Q: What does DFT-r2SCAN give for chromium nickel arsenide (CrNi3As4) in P2/m?
A: The net magnetisation per formula unit is 0.00 μB.

Task: estimate the DFT-HSE06 result for FeAlO3 in R-3.
Answer: total magnetic moment 0.00 μB per formula unit